Calculated properties

W₂IrPt (Cmmm)
functional: r2SCAN
remark: doubtful
mean Fermi velocity ⟨vF⟩: 5.117 10⁵ m/s

La₂YCuS₅ (Pnma)
functional: r2SCAN
CBM effective mass: 0.73 mₑ

α-Si₃N₄, carbon in an interstitial position
functional: DD-RSH-CAM
(+4/+2) transition level above the valence band: 0.76 eV
(+4/+2) transition level below the conduction band: 6.53 eV
(+2/+1) double donor level above the valence band: 2.20 eV
(+2/+1) double donor level below the conduction band: 5.10 eV
(+1/0) donor level above the valence band: 2.59 eV
(+1/0) donor level below the conduction band: 4.71 eV

Sn₃AsTe₂ (I4/mmm)
functional: r2SCAN+rVV10
Re(ε) at 633 nm: -21
absorptive part ε2 of the complex permittivity for 633 nm light: 48